Calculated properties

NiAl [R-3m]
functional: DFT-LDA
unit-cell volume (hexagonal axes): 71.26 Å³
number of formula units Z: 3